{"formula": "VPd2Ag", "sg": "P4/mmm", "xc": "DFT-LDA", "unit cell volume (Z = 1) [Å³]": 56.66}
{"formula": "NaLa6OsI12", "sg": "R-3", "xc": "r2SCAN+rVV10", "volume of the conventional unit cell (hexagonal axes) [Å³]": 2480, "number of atoms in the cell": 60}
{"formula": "La4SiGe3", "sg": "Cm", "xc": "r2SCAN meta-GGA", "volume of the unit cell [Å³]": 428.8, "number of formula units Z": 2}
{"formula": "CaLu2O4", "sg": "Fd-3m", "xc": "r2SCAN meta-GGA", "unit cell volume (56 atoms) [Å³]": 837.5}
{"formula": "Cu2SnTe3", "sg": "Cc", "xc": "PET-OMat-S (machine-learned potential)", "volume of the unit cell (24 atoms) [Å³]": 706.1, "volume per atom [Å³]": 29.42}
{"formula": "Ba4Mg2CuAuSn4", "sg": "Imm2", "xc": "HSE12s", "unit-cell volume [Å³]": 803.3, "number of formula units Z": 2, "volume per atom [Å³]": 33.47}
{"formula": "AsOCl3", "sg": "Pnma", "xc": "r2SCAN+D4", "cell volume V [Å³]": 510.0, "number of atoms in the cell": 20, "volume per atom [Å³]": 25.50}
{"formula": "Ge2SSe3", "sg": "P-3m1", "xc": "r2SCAN+rVV10", "volume of the conventional unit cell [Å³]": 266.9, "number of formula units Z": 2, "volume per atom [Å³]": 22.24}
{"formula": "Zr2AlB2", "sg": "P-6m2", "xc": "r2SCAN meta-GGA", "cell volume V [Å³]": 72.70, "number of atoms in the cell": 5}
{"formula": "Mo4Se7S", "sg": "R3m", "xc": "r2SCAN+D3(BJ)", "unit-cell volume (hexagonal axes, 36 atoms) [Å³]": 725.1, "volume per atom [Å³]": 20.14}
{"formula": "Cd3ZnSe4", "sg": "P3m1", "xc": "WC", "unit-cell volume [Å³]": 218.6, "number of formula units Z": 1}
{"formula": "Tm3CuSi3", "sg": "C2/m", "xc": "r2SCAN meta-GGA", "unit-cell volume [Å³]": 532.6, "number of formula units Z": 4}
{"formula": "NiTiGeO5", "sg": "P-1", "xc": "r2SCAN+U", "unit cell volume (16 atoms) [Å³]": 162.1}
{"formula": "calcium zinc oxysulfide", "sg": "P63mc", "xc": "r2SCAN meta-GGA", "volume of the conventional unit cell (8 atoms) [Å³]": 138.1}
{"formula": "Cs2LiAgBr4", "sg": "P4mm", "xc": "r2SCAN+D3(BJ)", "unit-cell volume (Z = 1) [Å³]": 272.3}
{"formula": "Mn4SnSb3", "sg": "P-6m2", "xc": "r2SCAN meta-GGA", "volume of the unit cell [Å³]": 171.3, "number of atoms in the cell": 8}